Calculated properties

crystal & symmetry & functional & result \\
\hline
CdGa2Se4 & P-42m & PET-MAD-S 1.6 (machine-learned potential) & unit-cell volume (Z = 1) 182.3 Å³ \\
P2TaOsO8 & I-4 & PBE & unit-cell volume 244.3 Å³; number of formula units Z 2 \\
Y2O3 & Pbcn & r2SCAN+D3(BJ) & unit-cell volume (20 atoms) 279.6 Å³ \\
Sc2S2O6ClF & Pm & SevenNet-0 (machine-learned potential) & unit-cell volume (Z = 1) 197.7 Å³ \\
Ir3AlB & R-3m & MACE-MPA-0 (machine-learned potential) & unit-cell volume (hexagonal axes) 415.6 Å³; number of atoms in the cell 30 \\
Cs4K3RbTe4 & P-43m & MACE-MPA-0 (machine-learned potential) & unit-cell volume 645.7 Å³; number of formula units Z 1 \\
B2 YZn & - & SevenNet-0 (machine-learned potential) & unit-cell volume 45.94 Å³; number of formula units Z 1 \\
GeSnO2 & P4mm & rev-vdW-DF2 & unit-cell volume (4 atoms) 64.05 Å³ \\
Zr2NiZn3 & P63/mmc & r2SCAN & unit-cell volume (Z = 2) 187.8 Å³ \\
Bi3Sb2Se & P-3m1 & LDA & unit-cell volume (Z = 1) 177.7 Å³ \\
PbIn2S2Te2 & R3m & optB88-vdW & unit-cell volume (hexagonal axes, Z = 3) 608.9 Å³ \\
Sr3AlO & Pm-3m & PBEsol+D3 & unit-cell volume (5 atoms) 131.8 Å³ \\
CaOsO2Se & P4/mmm & SevenNet-0 (machine-learned potential) & unit-cell volume (5 atoms) 80.69 Å³ \\
Ti9Si12Se2S & I-4m2 & r2SCAN & unit-cell volume 1439 Å³; number of atoms in the cell 96 \\
ZnGePAs & R3m & LDA & unit-cell volume (hexagonal axes, Z = 3) 248.7 Å³ \\
Ba2Zr3Ti2O9 & P4/mmm & r2SCAN & unit-cell volume 224.8 Å³; number of atoms in the cell 16 \\
GeSSe & P3m1 & LDA & unit-cell volume 60.38 Å³; number of atoms in the cell 3 \\
Y4Hf3SnO14 & R-3m & PBE & unit-cell volume (hexagonal axes, 66 atoms) 877.5 Å³ \\
Ru2TiGe & Fm-3m & revPBE+D3 & unit-cell volume 214.6 Å³; number of atoms in the cell 16 \\
Mg3Pd4In2 & P-3m1 & PBEsol & unit-cell volume 150.6 Å³; number of atoms in the cell 9; volume per atom 16.73 Å³ \\
Zr5CuSn3 & P63/mcm & LAK & unit-cell volume 397.1 Å³; number of atoms in the cell 18 \\
Hf8NiAu3 & P4/mmm & r2SCAN & unit-cell volume (12 atoms) 234.4 Å³; volume per atom 19.53 Å³ \\
C3H3N7O3 & P-1 & r2SCAN+D3(BJ) & unit-cell volume 341.1 Å³; number of atoms in the cell 32; volume per atom 10.66 Å³ \\
MgHgSe2 & P3m1 & MACE-MPA-0 (machine-learned potential) & unit-cell volume (4 atoms) 116.3 Å³ \\
NbRu3Al2 & Cmmm & MACE-MPA-0 (machine-learned potential) & unit-cell volume (12 atoms) 174.8 Å³ \\
SnGe2Se3 & P3m1 & SevenNet-l3i5 (machine-learned potential) & unit-cell volume 151.9 Å³; number of formula units Z 1; volume per atom 25.32 Å³ \\
Cd4Mg3ZnTe8 & I-4m2 & PET-OMAD-S+D3(BJ) (machine-learned potential) & unit-cell volume 1018 Å³; number of atoms in the cell 32 \\
tetragonal TlInSe2 & I4/mcm & r2SCAN+rVV10 & unit-cell volume (Z = 4) 445.6 Å³; volume per atom 27.85 Å³ \\
zinc-blende NiN & - & PET-OMat-S (machine-learned potential) & unit-cell volume (Z = 4) 80.42 Å³; volume per atom 10.05 Å³ \\
Sc2AgGa & Fm-3m & LDA & unit-cell volume (Z = 4) 292.1 Å³ \\
A15 V3Ge & Pm-3n & HSE06 & unit-cell volume 105.0 Å³; number of formula units Z 2 \\
BaSr2Zn & P4/mmm & MACE-MPA-0 (machine-learned potential) & unit-cell volume (Z = 1) 172.8 Å³; volume per atom 43.20 Å³ \\